Q: What does GGA-PBEsol give for low cristobalite (SiO2) ((001) in-plane biaxial strain of +0.5%)?
A: The minimum optical phonon frequency ω_min at the Γ point (imaginary modes negative) is 40.24 cm^-1.

Q: What does PET-OMat-S (machine-learned potential) give for Al7P2BiSb4 (R3m)?
A: The minimum optical phonon frequency ω_min at the Γ point (imaginary modes negative) is 27.52 cm^-1.

Q: What does GGA-PBEsol give for delta′-Ti2N ((100) in-plane biaxial strain of -1%)?
A: The minimum optical phonon frequency ω_min at the Γ point (imaginary modes negative) is 223.3 cm^-1.

Task: estimate the r²SCAN result for tetragonal HfCoGe2 (P4/nmm, no. 129).
Answer: minimum optical phonon frequency ω_min at the Γ point (imaginary modes negative) 97.31 cm^-1

Task: estimate the HSE result for trigonal RbK3Na2P2 (P3m1, no. 156).
Answer: minimum optical phonon frequency ω_min at the Γ point (imaginary modes negative) 60.74 cm^-1

Task: estimate the GGA-PBEsol result for Al3GaS4Te2 (Cm).
Answer: minimum optical phonon frequency ω_min at the Γ point (imaginary modes negative) 30.54 cm^-1

Task: estimate the SevenNet-0 (machine-learned potential) result for tetragonal NiBi4 (P4/nbm, no. 125).
Answer: minimum optical phonon frequency ω_min at the Γ point (imaginary modes negative) 13.48 cm^-1

Task: estimate the GGA-PBEsol result for monoclinic NiWO4 ((100) in-plane biaxial strain of +1.5%) (remark: not the ground state).
Answer: minimum optical phonon frequency ω_min at the Γ point (imaginary modes negative) 93.98 cm^-1